Simulation summary

* rhombohedral LaAlS3 [R-3c]: HSE06 unit cell volume (hexagonal axes) 608.6 Å³, number of atoms in the cell 30
* trigonal GaBiO4 [P3_121]: r2SCAN+rVV10 unit cell volume 260.0 Å³, number of formula units Z 3
* trigonal CdAt2 [P-3m1]: r2SCAN+D3(BJ) unit cell volume 117.0 Å³, number of atoms in the cell 3
* triclinic LiV3O6(TeO3)2 [P-1]: r²SCAN unit cell volume (Z = 2) 458.6 Å³
* Mg5Au3 [I4/mcm]: EAM (force field) unit cell volume 648.1 Å³, number of atoms in the cell 32
* rhombohedral AgInSe2 [R3m]: GGA-PBEsol unit cell volume (hexagonal axes, Z = 3) 329.4 Å³
* monoclinic KIBr [C2/m]: GGA-PBEsol unit cell volume (12 atoms) 540.8 Å³, volume per atom 45.07 Å³
* orthorhombic Hf3Co2Ni2Si5 [Pmm2]: MACE-MPA-0 (machine-learned potential) unit cell volume (Z = 1) 184.7 Å³
* Pt2Pd3Si4 [P3m1]: r2SCAN+D3(BJ)-ATM+SOC unit cell volume (Z = 1) 143.6 Å³, volume per atom 15.95 Å³
* Sc2VAsO8 [Amm2]: GGA-PBEsol unit cell volume 308.6 Å³, number of atoms in the cell 24, volume per atom 12.86 Å³
* orthorhombic Nb3Ir5 [Amm2]: r²SCAN unit cell volume 245.8 Å³, number of atoms in the cell 16
* monoclinic Mg2RhAgSb2 [P2_1/m]: r2SCAN+rVV10 unit cell volume (12 atoms) 245.6 Å³
* hexagonal Zr2TeSe [P-6m2]: BEEF-vdW unit cell volume 88.78 Å³, number of formula units Z 1, volume per atom 22.19 Å³
* monoclinic Sc4Cu2In5 [P2/m]: r²SCAN unit cell volume 228.4 Å³, number of formula units Z 1, volume per atom 20.76 Å³
* rhombohedral Sr2Zn4TlIn [R-3m]: GGA-PBEsol unit cell volume (hexagonal axes, Z = 3) 532.0 Å³
* tetragonal Sr2AgSbO6 [I4/m]: LAK unit cell volume 276.1 Å³, number of formula units Z 2
* trigonal Ba3Bi2TeO9 [P-3c1]: r²SCAN unit cell volume (Z = 2) 495.0 Å³
* monoclinic GeSi3 [Cc]: PET-OMat-S (machine-learned potential) unit cell volume 306.5 Å³, number of atoms in the cell 16
* orthorhombic Rb3CuBr5 [Ibam]: r2SCAN+rVV10 unit cell volume 1212 Å³, number of atoms in the cell 36, volume per atom 33.67 Å³
* cubic CrMo [Fd-3m]: LDA unit cell volume (16 atoms) 208.1 Å³
* rhombohedral Mn2O3 [R-3c]: GGA-PBEsol unit cell volume (hexagonal axes, 30 atoms) 269.3 Å³
* monoclinic CsRb3Mg2Pb2 [Pm]: r²SCAN unit cell volume 364.2 Å³, number of formula units Z 1, volume per atom 45.52 Å³
* tetragonal Ga4Sn2TeS [I-4]: HSEsol+SOC unit cell volume 425.7 Å³, number of formula units Z 2
* α-Ta5Si3: PET-MAD (a learned potential that was trained on r2SCAN), at its own relaxed structure and not DFT's unit cell volume 504.0 Å³, number of atoms in the cell 32
* rhombohedral perovskite LaCrO3: r2SCAN+U unit cell volume (hexagonal axes, Z = 6) 352.8 Å³, volume per atom 11.76 Å³
* Pb4MgIn2O8 [P-1]: r²SCAN unit cell volume 247.2 Å³, number of formula units Z 1
* tetragonal Ga5SbAs4 [I-4]: r2SCAN+rVV10 unit cell volume 472.0 Å³, number of formula units Z 2
* Sr2Ca2Bi2Se [I4/mmm]: r2SCAN+rVV10 unit cell volume (14 atoms) 494.8 Å³
* trigonal NiAl2 [P-3m1]: GGA-PBE unit cell volume 41.53 Å³, number of formula units Z 1
* Gd5As2O10Br [C2/m]: r²SCAN unit cell volume 545.8 Å³, number of atoms in the cell 36
* L12 PdAu3 [Pm-3m]: GGA-PBEsol unit cell volume 65.41 Å³, number of atoms in the cell 4
* monoclinic RhInSb2 [P2_1/c]: r2SCAN+rVV10 unit cell volume (16 atoms) 382.2 Å³, volume per atom 23.89 Å³